First-principles data

1. Y₃Ni₆Ga₂ (space group Im3̄m): DFT (r2SCAN) incompressibility 112 GPa
2. C₂H₄BrN₃ (space group P2₁/c): r²SCAN+rVV10 incompressibility 16 GPa
3. TeOI₂ (space group Pmmn): r²SCAN+D3(BJ) incompressibility 15 GPa
4. GaSbAs2 (space group R-3m): DFT (PBEsol) incompressibility 78 GPa